Calculated properties

## MgSO$_{4}$ (Pnma), conduction-band electrons
HSE06+SOC results
absolute Seebeck coefficient S(T = 900 K) at doping level N = 1e+18 cm⁻³: -548 μV K⁻¹
absolute Seebeck coefficient S(T = 900 K) at doping level N = 1e+19 cm⁻³: -351 μV K⁻¹
absolute Seebeck coefficient S(T = 900 K) at doping level N = 1e+20 cm⁻³: -167 μV K⁻¹

## SrPt$_{4}$As$_{6}$ (C2/c), p-type carriers
r2SCAN+SOC results
remark: The undoped crystal's own electrons and holes change the coefficient by 10 μV/K or more up to 10¹⁹ per cm³ at 600 K and up to 10²⁰ at 900 K, and the second set's often at heavier doping and lower temperature too. Those values, of which some even have their sign reversed, hang on the gap, and on giving electrons and holes the same relaxation time. r2SCAN usually makes a gap too narrow. HSE06 gives these bands a gap of 0.49 eV
absolute Seebeck coefficient S(T = 900 K) at doping level N = 1e+18 cm⁻³: -53 μV K⁻¹
absolute Seebeck coefficient S(T = 900 K) at doping level N = 1e+19 cm⁻³: 36 μV K⁻¹
absolute Seebeck coefficient S(T = 900 K) at doping level N = 1e+20 cm⁻³: 256 μV K⁻¹
absolute Seebeck coefficient S(T = 900 K) at doping level N = 1e+21 cm⁻³: 108 μV K⁻¹

## Y$_{2}$Ti$_{4}$O$_{11}$ (C2/c), p-type carriers
r2SCAN+SOC results
remark: The holes are so heavy that they may hop rather than move in bands, which the calculation assumes
absolute Seebeck coefficient S(T = 900 K) at doping level N = 1e+18 cm⁻³: 858 μV K⁻¹
absolute Seebeck coefficient S(T = 900 K) at doping level N = 1e+19 cm⁻³: 660 μV K⁻¹
absolute Seebeck coefficient S(T = 900 K) at doping level N = 1e+20 cm⁻³: 462 μV K⁻¹
absolute Seebeck coefficient S(T = 900 K) at doping level N = 1e+21 cm⁻³: 265 μV K⁻¹

## Mg(AsF$_{6}$)$_{2}$ (P$\bar{1}$), conduction-band electrons
HSE06+SOC results
absolute Seebeck coefficient S(T = 900 K) at doping level N = 1e+18 cm⁻³: -620 μV K⁻¹
absolute Seebeck coefficient S(T = 900 K) at doping level N = 1e+19 cm⁻³: -422 μV K⁻¹
absolute Seebeck coefficient S(T = 900 K) at doping level N = 1e+20 cm⁻³: -230 μV K⁻¹
absolute Seebeck coefficient S(T = 900 K) at doping level N = 1e+21 cm⁻³: -73 μV K⁻¹

## trirutile ZnTa$_{2}$O$_{6}$, conduction-band electrons
r2SCAN+SOC results
absolute Seebeck coefficient S(T = 900 K) at doping level N = 1e+18 cm⁻³: -789 μV K⁻¹
absolute Seebeck coefficient S(T = 900 K) at doping level N = 1e+19 cm⁻³: -590 μV K⁻¹
absolute Seebeck coefficient S(T = 900 K) at doping level N = 1e+20 cm⁻³: -392 μV K⁻¹
absolute Seebeck coefficient S(T = 900 K) at doping level N = 1e+21 cm⁻³: -193 μV K⁻¹

## Ba$_{2}$SrAl$_{2}$As$_{4}$ (C2/m), conduction-band electrons
HSE06+SOC results
absolute Seebeck coefficient S(T = 900 K) at doping level N = 1e+18 cm⁻³: -388 μV K⁻¹
absolute Seebeck coefficient S(T = 900 K) at doping level N = 1e+19 cm⁻³: -356 μV K⁻¹
absolute Seebeck coefficient S(T = 900 K) at doping level N = 1e+20 cm⁻³: -180 μV K⁻¹

## MgIn2O4 (P4122), electrons
HSE06+SOC results
absolute Seebeck coefficient S(T = 900 K) at doping level N = 1e+18 cm⁻³: -467 μV K⁻¹
absolute Seebeck coefficient S(T = 900 K) at doping level N = 1e+19 cm⁻³: -273 μV K⁻¹
absolute Seebeck coefficient S(T = 900 K) at doping level N = 1e+20 cm⁻³: -108 μV K⁻¹

## Sc3IrO6 (R-3), holes
HSE06+SOC results
remark: The holes are so heavy that they may hop rather than move in bands, which the calculation assumes
absolute Seebeck coefficient S(T = 900 K) at doping level N = 1e+18 cm⁻³: 829 μV K⁻¹
absolute Seebeck coefficient S(T = 900 K) at doping level N = 1e+19 cm⁻³: 630 μV K⁻¹
absolute Seebeck coefficient S(T = 900 K) at doping level N = 1e+20 cm⁻³: 431 μV K⁻¹
absolute Seebeck coefficient S(T = 900 K) at doping level N = 1e+21 cm⁻³: 229 μV K⁻¹

## Ag$_{2}$Hf(BO$_{3}$)$_{2}$ (C2/m), conduction-band electrons
HSE06+SOC results
absolute Seebeck coefficient S(T = 900 K) at doping level N = 1e+18 cm⁻³: -532 μV K⁻¹
absolute Seebeck coefficient S(T = 900 K) at doping level N = 1e+19 cm⁻³: -335 μV K⁻¹
absolute Seebeck coefficient S(T = 900 K) at doping level N = 1e+20 cm⁻³: -154 μV K⁻¹

## MgInGaTe$_{4}$ (I$\bar{4}$), conduction-band electrons
r2SCAN+SOC results
absolute Seebeck coefficient S(T = 900 K) at doping level N = 1e+18 cm⁻³: -682 μV K⁻¹
absolute Seebeck coefficient S(T = 900 K) at doping level N = 1e+19 cm⁻³: -484 μV K⁻¹
absolute Seebeck coefficient S(T = 900 K) at doping level N = 1e+20 cm⁻³: -294 μV K⁻¹
absolute Seebeck coefficient S(T = 900 K) at doping level N = 1e+21 cm⁻³: -135 μV K⁻¹

## ordered In$_{1.5}$Ga$_{0.5}$O$_{3}$ (Ia$\bar{3}$), conduction-band electrons
HSE06+SOC results
absolute Seebeck coefficient S(T = 900 K) at doping level N = 1e+18 cm⁻³: -448 μV K⁻¹
absolute Seebeck coefficient S(T = 900 K) at doping level N = 1e+19 cm⁻³: -255 μV K⁻¹
absolute Seebeck coefficient S(T = 900 K) at doping level N = 1e+20 cm⁻³: -95 μV K⁻¹

## monoclinic Cu$_{2}$SiS$_{3}$ (Cc), conduction-band electrons
HSE06+SOC results
absolute Seebeck coefficient S(T = 900 K) at doping level N = 1e+18 cm⁻³: -682 μV K⁻¹
absolute Seebeck coefficient S(T = 900 K) at doping level N = 1e+19 cm⁻³: -486 μV K⁻¹
absolute Seebeck coefficient S(T = 900 K) at doping level N = 1e+20 cm⁻³: -305 μV K⁻¹
absolute Seebeck coefficient S(T = 900 K) at doping level N = 1e+21 cm⁻³: -156 μV K⁻¹

## GeAs$_{2}$Se$_{4}$ (R$\bar{3}$m), p-type carriers
r2SCAN+SOC results
remark: The undoped crystal's own electrons and holes change the coefficient by 10 μV/K or more up to 10¹⁸ per cm³ at 600 K and up to 10¹⁹ at 900 K, and the second set's often at heavier doping and lower temperature too. Those values, of which some even have their sign reversed, hang on the gap, and on giving electrons and holes the same relaxation time. r2SCAN usually makes a gap too narrow. HSE06 gives these bands a gap of 0.75 eV
absolute Seebeck coefficient S(T = 900 K) at doping level N = 1e+19 cm⁻³: 294 μV K⁻¹
absolute Seebeck coefficient S(T = 900 K) at doping level N = 1e+20 cm⁻³: 327 μV K⁻¹
absolute Seebeck coefficient S(T = 900 K) at doping level N = 1e+21 cm⁻³: 146 μV K⁻¹

## 4M-YSeF, conduction-band electrons
HSE06+SOC results
absolute Seebeck coefficient S(T = 900 K) at doping level N = 1e+18 cm⁻³: -703 μV K⁻¹
absolute Seebeck coefficient S(T = 900 K) at doping level N = 1e+19 cm⁻³: -505 μV K⁻¹
absolute Seebeck coefficient S(T = 900 K) at doping level N = 1e+20 cm⁻³: -308 μV K⁻¹
absolute Seebeck coefficient S(T = 900 K) at doping level N = 1e+21 cm⁻³: -116 μV K⁻¹

## CaAu$_{2}$SnSe$_{4}$ (I222), conduction-band electrons
r2SCAN+SOC results
absolute Seebeck coefficient S(T = 900 K) at doping level N = 1e+18 cm⁻³: -629 μV K⁻¹
absolute Seebeck coefficient S(T = 900 K) at doping level N = 1e+19 cm⁻³: -434 μV K⁻¹
absolute Seebeck coefficient S(T = 900 K) at doping level N = 1e+20 cm⁻³: -249 μV K⁻¹
absolute Seebeck coefficient S(T = 900 K) at doping level N = 1e+21 cm⁻³: -106 μV K⁻¹

## BaGa$_{2}$H$_{2}$ (P$\bar{3}$m1), conduction-band electrons
HSE06+SOC results
absolute Seebeck coefficient S(T = 900 K) at doping level N = 1e+18 cm⁻³: -30 μV K⁻¹
absolute Seebeck coefficient S(T = 900 K) at doping level N = 1e+19 cm⁻³: -33 μV K⁻¹
absolute Seebeck coefficient S(T = 900 K) at doping level N = 1e+20 cm⁻³: -61 μV K⁻¹
absolute Seebeck coefficient S(T = 900 K) at doping level N = 1e+21 cm⁻³: -64 μV K⁻¹